Calculated properties

With r²SCAN, we obtain for cubic Ba2NdIrO6 in Fm-3m a Curie temperature without 4f moments of 280 K, a mean field temperature without 4f moments of 355 K, a Curie Weiss temperature without 4f moments of 355 K and a magnon bandwidth of 126 meV.